Calculated properties

| Crystal | Space group | Functional | Result |
|---|---|---|---|
| Co2FeSi | Fm-3m, #225 | DFT-PBE | volume of the unit cell (16 atoms) 177.9 Å³; volume per atom 11.12 Å³ |
| BaRhPdAs2 | I4/mmm | DFT-r2SCAN | volume of the unit cell (Z = 4) 439.6 Å³ |
| Zr2CN4 | P-3m1, #164 | DFT-r2SCAN | volume of the unit cell 88.06 Å³; number of atoms in the cell 7; volume per atom 12.58 Å³ |
| GeC4Si3 | P3m1, #156 | GFN1-xTB (tight binding) | volume of the unit cell (8 atoms) 93.76 Å³; volume per atom 11.72 Å³ |
| Zn2SSe | P3m1 | PET-OMat-S (machine-learned potential) | volume of the unit cell 175.2 Å³; number of formula units Z 2 |
| VMn2Ge | P4/mmm | MACE-MPA-0 (machine-learned potential) | volume of the unit cell 49.01 Å³; number of formula units Z 1 |
| TiWGe2Si2 | C2, #5 | DFT-r2SCAN | volume of the unit cell 175.7 Å³; number of atoms in the cell 12 |
| BaHfSb2 | C2/m, #12 | DFT-r2SCAN | volume of the unit cell (Z = 2) 258.6 Å³ |